First-principles data

## ordered ZnSe0.25S0.5Te0.25 [Pmm2]
BEEF-vdW results
remark: doubtful: it relaxed to a cell whose proportions differ from the given one's by over 8%
reciprocal of the direction-averaged inverse hole effective mass: 0.511 m0
polycrystalline shear modulus in the Voigt-Reuss-Hill approximation: 10.29 GPa
E_VRH: 24.91 GPa
ω_max(Γ) of the simulation cell: 281.7 1/cm
E_mix (ref. Zn4Se3Te and Zn4S3Te, both Pmm2): 5.923 meV/atom
Poisson's ratio (Hill): 0.210

## Ta2MoS2Se4 [P3m1]
rev-vdW-DF2 results
enthalpy of formation: -0.83 eV per atom

## pyrochlore gadolinium stannate
HSE06, on the structure from r2SCAN, of the electrons alone, at long wavelengths results
birefringence δ: 0.000
refractive index (RI): 1.984

## C10H10AgBF4N4S [P21212]
r2SCAN+rVV10 results
avg. Bader vol. (Ag): 21.5 Å^3
avg. Bader vol. (B): 1.0 Å^3
avg. Bader vol. (C): 8.9 Å^3
avg. Bader vol. (N): 14.3 Å^3
avg. Bader vol. (H): 5.8 Å^3
avg. Bader vol. (S): 25.1 Å^3

## Lu2EuO4 [Pnma]
r2SCAN+U results
Néel temperature: 8.2 K
T_ord (mean field): 29 K
TCW: 27 K
magnon band width: 4.2 meV
largest spin-wave velocity: 0.16 km/s
minimum spin-wave velocity: 0.04 km/s

## GaNaCl2F2 [Cmcm]
r²SCAN results
Ga quadrupolar coupling constant CQ (absolute value): 11.6 MHz
frequency of the uppermost Ga NQR line: 6.39 MHz
EFG Vzz (Cl): 18.2 ×10²¹ V/m²
(Vxx − Vyy)/Vzz at the Cl site: 0.20
Cl quadrupolar coupling constant CQ (absolute value): 35.9 MHz
frequency of the uppermost Cl NQR line: 18.1 MHz

## C6H6N2O2 [P2_1/c]
r2SCAN+rVV10 results
energy above the convex hull: 375 meV/atom
cohesive energy per atom: 4.85 eV per atom
volumetric mass density: 1.55 g/cm³

## Cs2W3O9(TeO3) [P63]
PBE+U results
B0: 47 GPa

## Pd3Sc2Mg [P4/mmm], at 5 GPa
MACE-MPA-0 (machine-learned potential) results
volume per atom: 16.7 Å³/atom

## NiFe2 [C2/m]
r²SCAN results
second-order elastic constant C11: 257 GPa
second-order elastic constant C12: 178 GPa
second-order elastic constant C13: 107 GPa
second-order elastic constant C22: 200 GPa
second-order elastic constant C23: 189 GPa
second-order elastic constant C33: 261 GPa

## D022 titanium trialuminide
optB86b-vdW results
volume per atom: 15.8 Å³/atom

## ScSr2Sb2 [Ibam]
HSE results
computed band gap: 0.40 eV

## ordered In0.25Ga0.25Al0.5Sb [Amm2]
GGA-PBEsol results
frequency of the lowest Γ-point optical mode (negative values denote imaginary frequencies): 32.56 1/cm
mean κ_lat (T = 300 K): 14.67 W/m·K
κl,avg (300 K, no isotope scattering): 14.80 W/m·K

## SrGeO3 (strontium germanate) [P-1]
r2SCAN with HSE06 band edges results
remark: only lower bounds
p-type doping limit above the VBM: 1.17 eV
n-type Fermi-level limit below the conduction band edge: 0.59 eV

## β-Ga2O3 [C2/m], Al on Ga's site next to Si on Ga's site
PBE0 results
pairing energy (> 0 is attractive) for Al_Ga⁰ + Si_Ga⁺ → (Al_Ga-Si_Ga)⁺: 0.00 eV

## ordered Cd0.5Zn0.5Se0.5S0.5 [P3m1], CB electrons
r2SCAN + SOC results
largest ratio of power factor to scattering time at room temperature: 1.5 ×10¹⁰ W/(m K² s)
largest ratio of power factor to scattering time at 600 K: 4.1 ×10¹⁰ W/(m K² s)
largest ratio of power factor to scattering time at 900 K: 7.5 ×10¹⁰ W/(m K² s)